Calculated properties

formula & symmetry & functional & result \\
\hline
YFe4Ge2 & P42/mnm & PBEsol+DMFT & Sommerfeld coefficient γ 64.869 mJ/(mol K²) \\
Mn6CoNi & P4/mmm, tetragonal & DFT (r2SCAN) & hull distance 66 meV atom⁻¹; cohesive energy 3.69 eV/atom; total density of states (TDOS) at EF 0.37 per eV per atom; band-structure Sommerfeld coefficient γ_band 6.96 mJ/(mol K²); mass per unit volume 7.30 g cm⁻³ \\